| Compound | Symmetry | Functional | Result |
|---|---|---|---|
| AuSrBaP | F4̄3m, #216 | PBEsol+D3(BJ) | unit cell volume (16 atoms) 420.7 Å³ |
| NbMoC2 | P-6m2 | r2SCAN | unit cell volume 43.71 Å³; number of atoms in the cell 4; volume per atom 10.93 Å³ |